Simulation summary

With HSE06 hybrid DFT, we obtain for monoclinic lead sesquioxide in P2_1/c a volume of the conventional unit cell (20 atoms) of 312.2 Å³ and a volume per atom of 15.61 Å³.